Formula & Symmetry & Theory & Remark & Result & experiment \\
\hline
FeOsO4 & P2/c & r2SCAN & - & largest atomic magnetic moment 3.71 μ_B; μ_0M_s 0.00 T; E(lowest non-FM order) − E(FM) -45 meV per magnetic atom & - \\
TcRuHf4Ba5KO18 & P2/m & HSE06 & - & largest atomic magnetic moment 1.72 μ_B; μ_0M_s 0.00 T; E(lowest non-FM order) − E(FM) -31 meV per magnetic atom & - \\
VNbTi2 & Fm-3m & r2SCAN & - & largest atomic magnetic moment 2.07 μ_B; μ_0M_s 0.28 T; absolute value of the spin polarization at E_F 10 % & - \\
PuNi3-type Ni3Pr & - & r2SCAN & 4f moments left out; the magnetic order is undecided & largest atomic magnetic moment 0.36 μ_B; μ_0M_s 0.10 T; absolute value of the spin polarization at E_F 38 %; E(lowest non-FM order) − E(FM) 1 meV per magnetic atom & saturation moment per atom 0.393 μB (probably not fully saturated) \\
Mn6AlSi & P4/mmm & r2SCAN & - & largest atomic magnetic moment 3.55 μ_B; μ_0M_s 0.35 T; absolute value of the spin polarization at E_F 77 %; E(lowest non-FM order) − E(FM) -195 meV per magnetic atom & - \\
NiCo2Fe3 & P4/mmm & r2SCAN & - & largest atomic magnetic moment 3.10 μ_B; μ_0M_s 2.28 T; absolute value of the spin polarization at E_F 69 %; E(lowest non-FM order) − E(FM) 25 meV per magnetic atom & - \\
Al2Mn3Si4 & C222 & r2SCAN & - & largest atomic magnetic moment 1.01 μ_B; μ_0M_s 0.00 T; E(lowest non-FM order) − E(FM) -23 meV per magnetic atom & - \\
FeCoNi3 & Cm & r2SCAN & - & largest atomic magnetic moment 3.04 μ_B; μ_0M_s 1.48 T; absolute value of the spin polarization at E_F 57 %; E(lowest non-FM order) − E(FM) 90 meV per magnetic atom & - \\